Computed values

Formula	Space group	Theory	Result
Sr₉Pb₃O₂	P3̄m1	r2SCAN	cell volume (14 atoms) 434.4 Å³
Ca₂BN₂Br	R3̄m	r2SCAN	unit-cell volume (hexagonal axes, Z = 3) 335.0 Å³